DFT results

Q: What does r²SCAN give for Mg4Pd5Sn6 in R3m?
A: The plasma frequency is 6.06 eV, the rms Fermi velocity is 8.75 ×10⁵ m/s, the resistivity times mean free path is 12.0 ×10⁻¹⁶ Ω m², the lowest plasma frequency is 5.33 eV, the highest plasma frequency is 6.39 eV and the resistivity times mean free path along best axis is 10.8 ×10⁻¹⁶ Ω m².

Q: What does r²SCAN give for TaPt9Zn2 in P4/mmm?
A: The plasma frequency is 4.05 eV, the rms Fermi velocity is 3.76 ×10⁵ m/s, the resistivity times mean free path is 12.6 ×10⁻¹⁶ Ω m², the lowest plasma frequency is 3.49 eV, the highest plasma frequency is 4.30 eV and the resistivity times mean free path along best axis is 11.0 ×10⁻¹⁶ Ω m².

Task: estimate the r²SCAN result for Y₂TaC₂ in No. 15.
Answer: plasma frequency 2.39 eV, rms Fermi velocity 3.13 ×10⁵ m/s, resistivity times mean free path 28.5 ×10⁻¹⁶ Ω m², lowest plasma frequency 2.14 eV, highest plasma frequency 2.67 eV and resistivity times mean free path along best axis 23.6 ×10⁻¹⁶ Ω m²

Task: estimate the r²SCAN result for Pd₃Pt₂Sb₂ in No. 12.
Answer: plasma frequency 4.83 eV, rms Fermi velocity 6.27 ×10⁵ m/s, resistivity times mean free path 14.2 ×10⁻¹⁶ Ω m², lowest plasma frequency 3.84 eV, highest plasma frequency 5.92 eV and resistivity times mean free path along best axis 10.1 ×10⁻¹⁶ Ω m²